Simulation summary

| Crystal | Space group | Theory | Result |
|---|---|---|---|
| Zr₈C₇Sb₂ | P-3m1 | DFT (PBEsol) | volume of the conventional unit cell 256.7 Å³; number of atoms in the cell 17 |
| TlNaSe₂ | I-42d | r²SCAN+rVV10 | volume of the conventional unit cell 492.5 Å³; number of atoms in the cell 16 |
| LaTeF | R-3m | r2SCAN meta-GGA | volume of the conventional unit cell (hexagonal axes, Z = 6) 517.1 Å³ |
| W₂CaBaO₈ | I-4 | PET-OMAD-S (machine-learned potential) | volume of the conventional unit cell 352.8 Å³; number of formula units Z 2 |
| InIr₂La₂ | P4/mbm | r2SCAN meta-GGA | volume of the conventional unit cell 238.2 Å³; number of atoms in the cell 10 |
| V₂TaTiGe₂ | P4mm | r2SCAN meta-GGA | volume of the conventional unit cell (6 atoms) 90.27 Å³ |
| Nb2AlGa | F222 | r2SCAN meta-GGA | volume of the conventional unit cell 533.0 Å³; number of formula units Z 8 |
| Ga₂AgLiS₄ | I-4 | r²SCAN+rVV10 | volume of the conventional unit cell (16 atoms) 327.5 Å³ |
| Al₃CuTiPt | Pmm2 | r2SCAN meta-GGA | volume of the conventional unit cell (6 atoms) 101.4 Å³ |
| DyHO | R-3m | vdW-DF3-opt2 | volume of the conventional unit cell (hexagonal axes, 18 atoms) 225.7 Å³; volume per atom 12.54 Å³ |
| Ni₄Ta | I4/m | EAM (force field) | volume of the conventional unit cell 116.8 Å³; number of formula units Z 2 |
| Na2LaI5 | C2/m | r2SCAN meta-GGA | volume of the conventional unit cell 1391 Å³; number of atoms in the cell 32 |